## copper magnesium tin selenide [I-4, tetragonal], H_i center
r2SCAN with HSE06 band edges results
remark: further charges may be stable
trap level Et − Ev (1+/1−): 0.94 eV
trap depth Ec − Et (1+/1−): 0.03 eV

## ordered Sc2Se0.5S2.5 [C2/m, monoclinic], F_S center, 4i site at (0.34, 0, 0.67)
hybrid DFT (HSE06) results
trap level Et − Ev (1+/0): 0.97 eV
trap depth Ec − Et (1+/0): 0.02 eV